Simulation summary

r2SCAN+D3(BJ) gives TaWV₂S₈ (P3m1) a cell parameter a of 3.212 Å, a unit-cell edge length c of 24.33 Å, a calculated density of 5.525 g cm⁻³ and an average nearest-neighbor distance of 2.396 Å.
r2SCAN predicts that Sc₂Pd₂Ag (C2/c) has a bare intraband plasma frequency ħω_p of 3.32 eV, a minimum principal-axis bare plasma energy ħω_p,min of 2.44 eV, a position of the lowest plasmon resonance of 10.23 eV, a LSPR quality factor −ε′/ε″ (λ = 633 nm) of 0.12, a solar absorptance of an opaque sample of 44 % and a VLT (10 nm film) of 35 %.